Computed values

formula, symmetry, theory, result
YPd14Sn, P4/mmm, r2SCAN, formation energy relative to the convex hull 25 meV per atom; atomisation energy per atom 4.38 eV/atom; density of states at the Fermi energy 0.96 per eV per atom; bare Sommerfeld coefficient 36.3 mJ/(mol K²); crystal density 11.19 g cm⁻³; heat of formation with spin-orbit effects included -0.334 eV/atom
tetragonal VRhIrGa, "I-4m2, No. 119", r2SCAN, formation energy relative to the convex hull 68 meV per atom; atomisation energy per atom 5.62 eV/atom; density of states at the Fermi energy 0.54 per eV per atom; bare Sommerfeld coefficient 5.12 mJ/(mol K²); crystal density 12.6 g cm⁻³; heat of formation with spin-orbit effects included -0.591 eV/atom
rhombohedral YAuAl4Ge2, "R-3m, No. 166", r2SCAN, formation energy relative to the convex hull 0.0 meV per atom; atomisation energy per atom 4.22 eV/atom; density of states at the Fermi energy 0.18 per eV per atom; bare Sommerfeld coefficient 3.44 mJ/(mol K²); crystal density 5.66 g cm⁻³; heat of formation with spin-orbit effects included -0.530 eV/atom
orthorhombic ScPTe, "Pmm2, No. 25", r2SCAN+rVV10, formation energy relative to the convex hull 118 meV per atom; atomisation energy per atom 4.48 eV/atom; density of states at the Fermi energy 0.26 per eV per atom; bare Sommerfeld coefficient 1.80 mJ/(mol K²); crystal density 4.54 g cm⁻³; heat of formation with spin-orbit effects included -1.059 eV/atom
monoclinic Ag4Te2S, "C2/m, No. 12", r2SCAN, formation energy relative to the convex hull 47 meV per atom; atomisation energy per atom 2.76 eV/atom; density of states at the Fermi energy 0.16 per eV per atom; bare Sommerfeld coefficient 2.66 mJ/(mol K²); crystal density 7.32 g cm⁻³; heat of formation with spin-orbit effects included -0.049 eV/atom
Rb2SrCu3F12, C2/m, r2SCAN, formation energy relative to the convex hull 1 meV per atom; atomisation energy per atom 3.92 eV/atom; density of states at the Fermi energy 0.21 per eV per atom; bare Sommerfeld coefficient 9.0 mJ/(mol K²); crystal density 4.19 g cm⁻³
tetragonal SrYGa4, "I-4m2, No. 119", r2SCAN, formation energy relative to the convex hull 67 meV per atom; atomisation energy per atom 3.50 eV/atom; density of states at the Fermi energy 0.51 per eV per atom; bare Sommerfeld coefficient 7.20 mJ/(mol K²); crystal density 5.54 g cm⁻³
rhombohedral Mg7Pd, "R-3m, No. 166", r2SCAN, formation energy relative to the convex hull 58 meV per atom; atomisation energy per atom 2.17 eV/atom; density of states at the Fermi energy 0.29 per eV per atom; bare Sommerfeld coefficient 5.52 mJ/(mol K²); crystal density 2.86 g cm⁻³
rhombohedral AgAl3, "R-3m, No. 166", r2SCAN, formation energy relative to the convex hull 16 meV per atom; atomisation energy per atom 3.42 eV/atom; density of states at the Fermi energy 0.32 per eV per atom; bare Sommerfeld coefficient 3.04 mJ/(mol K²); crystal density 4.81 g cm⁻³
Ba2In3Ga4Ge, P-4m2, r2SCAN, formation energy relative to the convex hull 55 meV per atom; atomisation energy per atom 3.10 eV/atom; density of states at the Fermi energy 0.27 per eV per atom; bare Sommerfeld coefficient 6.5 mJ/(mol K²); crystal density 6.30 g cm⁻³
cubic YCu3Ni4O12, "Im-3, No. 204", r2SCAN+U, formation energy relative to the convex hull 38 meV per atom; density of states at the Fermi energy 0.17 per eV per atom; bare Sommerfeld coefficient 8.0 mJ/(mol K²); crystal density 6.32 g cm⁻³
orthorhombic Rb2Tl2Cl5, "Ima2, No. 46", r2SCAN+rVV10, formation energy relative to the convex hull 98 meV per atom; atomisation energy per atom 3.01 eV/atom; density of states at the Fermi energy 0.11 per eV per atom; bare Sommerfeld coefficient 2.43 mJ/(mol K²); crystal density 3.95 g cm⁻³; heat of formation with spin-orbit effects included -1.543 eV/atom
orthorhombic Y4AuS2, "Cmcm, No. 63", r2SCAN, formation energy relative to the convex hull 2 meV per atom; atomisation energy per atom 5.30 eV/atom; density of states at the Fermi energy 0.44 per eV per atom; bare Sommerfeld coefficient 7.28 mJ/(mol K²); crystal density 6.05 g cm⁻³; heat of formation with spin-orbit effects included -1.627 eV/atom
TiTa3Mo4, P4/mmm, r2SCAN, formation energy relative to the convex hull 34 meV per atom; atomisation energy per atom 6.53 eV/atom; density of states at the Fermi energy 1.02 per eV per atom; bare Sommerfeld coefficient 19.20 mJ/(mol K²); crystal density 12.33 g cm⁻³; heat of formation with spin-orbit effects included -0.150 eV/atom
Y2FeCu, Amm2, r2SCAN, formation energy relative to the convex hull 107 meV per atom; atomisation energy per atom 4.22 eV/atom; density of states at the Fermi energy 0.68 per eV per atom; bare Sommerfeld coefficient 6.40 mJ/(mol K²); crystal density 5.65 g cm⁻³
rhombohedral V2MoCo9, "R3m, No. 160", r2SCAN, formation energy relative to the convex hull 81 meV per atom; atomisation energy per atom 4.77 eV/atom; density of states at the Fermi energy 0.64 per eV per atom; bare Sommerfeld coefficient 18.0 mJ/(mol K²); crystal density 9.18 g cm⁻³